Computed values

With PET-MAD-S 1.6 (machine-learned potential), we obtain for trigonal Zn3SSeTe (#156) a conventional cell volume (6 atoms) of 141.0 Å³ and a volume per atom of 23.50 Å³.
Calculations on rhombohedral Ag2AlIn (#160) with PBEsol yield a cell volume V (hexagonal axes) of 232.3 Å³ and a number of formula units Z of 3.
With PET-OMAD-S (machine-learned potential), we obtain for tetragonal CaAg2Ge2 (#139) a cell volume of 198.1 Å³ and a number of formula units Z of 2.
Calculations on Ga6NSb5 (P3m1) with r²SCAN yield a unit cell volume (Z = 1) of 312.5 Å³.
With vdW-DF3-opt2, we obtain for cubic ZrAgAu4 (#216) a volume of the unit cell of 449.3 Å³, a number of atoms in the cell of 24 and a volume per atom of 18.72 Å³.
Calculations on CsBiCl6 (R-3) with vdW-DF3-opt2 yield a volume of the conventional unit cell (hexagonal axes) of 709.0 Å³ and a number of formula units Z of 3.
Calculations on orthorhombic RbK2Pt4Tl3 (#65) with r²SCAN yield a volume of the conventional unit cell of 584.6 Å³ and a number of atoms in the cell of 20.
With HISS, we obtain for tetragonal La2TiNbGe2 (#115) a unit cell volume (6 atoms) of 143.8 Å³ and a volume per atom of 23.97 Å³.
Calculations on tetragonal Gd2Ir5Be2Sn (#127) with r²SCAN yield a unit cell volume (20 atoms) of 312.6 Å³.
With TPSS, we obtain for D022 TaPd3 (I4/mmm) a unit cell volume (Z = 2) of 121.8 Å³ and a volume per atom of 15.23 Å³.
Calculations on rhombohedral KPuS2 (#166) with r2SCAN+rVV10 yield a cell volume V (hexagonal axes, 12 atoms) of 321.8 Å³.
With r2SCAN+SOC, we obtain for orthorhombic niobium digermanide (#70) a conventional cell volume of 391.7 Å³, a number of atoms in the cell of 24 and a volume per atom of 16.32 Å³.
With r²SCAN, we obtain for Tl2PbTe2 (R-3m) a cell volume (hexagonal axes, 15 atoms) of 544.5 Å³ and a volume per atom of 36.30 Å³.
Calculations on rhombohedral Pb2Cd3STe4 (#160) with PET-OMAD-S (machine-learned potential) yield a unit cell volume (hexagonal axes) of 1096 Å³, a number of formula units Z of 3 and a volume per atom of 36.52 Å³.
Calculations on rhombohedral Pr2GeS (#166) with r²SCAN yield a volume of the conventional unit cell (hexagonal axes, Z = 3) of 324.8 Å³ and a volume per atom of 27.07 Å³.
With OFR2, we obtain for tetragonal W2IrPt (#139) a volume of the unit cell (8 atoms) of 119.6 Å³.
Calculations on ZnAs (Pbca) with revTPSS yield a conventional cell volume of 305.3 Å³ and a number of atoms in the cell of 16.
Calculations on monoclinic In8P3As5 (#3) with MACE-MPA-0+D3(BJ) (machine-learned potential) yield a conventional cell volume of 441.1 Å³, a number of formula units Z of 1 and a volume per atom of 27.57 Å³.
With PBE, we obtain for rhombohedral TaMo4 (#166) a unit-cell volume (hexagonal axes, Z = 3) of 252.1 Å³.
With SCAN, we obtain for tetragonal Al2PAs (#122) a cell volume of 345.7 Å³ and a number of formula units Z of 4.
With r²SCAN, we obtain for HoB2C2 (P4/mbm) a cell volume V of 100.1 Å³ and a number of formula units Z of 2.
With rev-vdW-DF2, we obtain for PbCdS2 (P-6m2) a unit-cell volume of 251.6 Å³ and a number of atoms in the cell of 8.
With r2SCAN+rVV10, we obtain for monoclinic TiTaSe4 (#12) a cell volume V of 265.7 Å³ and a number of formula units Z of 2.
Calculations on Ba2Sr2InGa3Al4 (I4mm) with r²SCAN yield a unit cell volume of 658.4 Å³ and a number of formula units Z of 2.
Calculations on 1T-palladium ditelluride with SevenNet-0 (machine-learned potential) yield a volume of the unit cell of 76.92 Å³, a number of formula units Z of 1 and a volume per atom of 25.64 Å³.
Calculations on tetragonal Mo4AlSn (#97) with MS1 yield a unit cell volume of 201.0 Å³ and a number of formula units Z of 2.
With r2SCAN+rVV10, we obtain for post-aragonite strontium carbonate (#59) a unit cell volume (10 atoms) of 114.0 Å³.
Calculations on orthorhombic Fe2IrNi3B6 (#38) with SevenNet-0 (machine-learned potential) (remark: doubtful: it relaxed to a cell whose proportions differ from the given one's by over 8%) yield a cell volume (Z = 2) of 202.9 Å³.
With PET-MAD-S 1.6 (machine-learned potential), we obtain for CaMgRh2N2 (Fmmm) a conventional cell volume (48 atoms) of 688.3 Å³.
With HSE06, we obtain for orthorhombic Mo3W5 (#65) a volume of the conventional unit cell of 250.7 Å³ and a number of formula units Z of 2.
With r²SCAN, we obtain for rhombohedral In3Sn2GeSb3 (#146) a unit cell volume (hexagonal axes) of 761.8 Å³ and a number of atoms in the cell of 27.
Calculations on Fe7CoN2 (Fm-3m) with r²SCAN yield a cell volume of 432.8 Å³, a number of atoms in the cell of 40 and a volume per atom of 10.82 Å³.